Crystal  Symmetry  Case  Functional  Remark  Total energy relative to the FM-initialised calculation [meV per Ni atom]
CsRbCdNiF6  F-43m  spins alternating (111) planes  DFT (LDA)  doubtful: it includes the strain energy of another functional's geometry  -14.93